Calculated properties

Al31Sn16BiTe16 (P2) / HSEsol / unit cell volume (64 atoms): 1907 Å³
rhombohedral Cu4MgSc2La (R-3m, No. 166) / r²SCAN / conventional cell volume (hexagonal axes): 457.9 Å³ / number of formula units Z: 3
trigonal GeSn2 (P3m1, No. 156) / SevenNet-0 (machine-learned potential) / cell volume: 388.3 Å³ / number of formula units Z: 4 / volume per atom: 32.36 Å³
monoclinic KCuC2N2 (C2/m, No. 12) / r²SCAN / unit cell volume: 248.3 Å³ / number of atoms in the cell: 12 / volume per atom: 20.69 Å³
tetragonal Hf2CaSrO6 (P4/mmm, No. 123) / GGA-PBE / unit cell volume: 141.0 Å³ / number of formula units Z: 1
rhombohedral Ga7P5As2 (R3m, No. 160) / r²SCAN / volume of the unit cell (hexagonal axes, Z = 3): 879.5 Å³
cubic Mo2MgO4 (Fd-3m, No. 227) / MS-PBEl / cell volume: 628.4 Å³ / number of atoms in the cell: 56 / volume per atom: 11.22 Å³
rutile germanium(IV) oxide / GGA-PBE / cell volume (6 atoms): 59.49 Å³
SnGe2N4 (Imma) / PET-OMat-S (machine-learned potential) / unit cell volume (Z = 4): 318.6 Å³
monoclinic PdNdKO3 (C2/m, No. 12) / r²SCAN / volume of the conventional unit cell (24 atoms): 374.6 Å³
TaNbW6 (P4/mmm) / HSE / unit cell volume: 129.7 Å³ / number of atoms in the cell: 8
Co3Al4 (R-3m) / r²SCAN / unit cell volume (hexagonal axes): 266.7 Å³ / number of atoms in the cell: 21 / volume per atom: 12.70 Å³
orthorhombic Au2KRbSeS (Amm2, No. 38) / r²SCAN / unit-cell volume: 364.4 Å³ / number of formula units Z: 2 / volume per atom: 30.36 Å³
monoclinic SnSrBaS4 (P2_1/m, No. 11) / r2SCAN+rVV10 / unit cell volume (Z = 2): 393.1 Å³
monoclinic AlBeY2BO7 (P2_1, No. 4) / r²SCAN / unit cell volume (24 atoms): 252.0 Å³
orthorhombic HfSc2O5 (Cmcm, No. 63) / HSE / volume of the unit cell (Z = 4): 428.5 Å³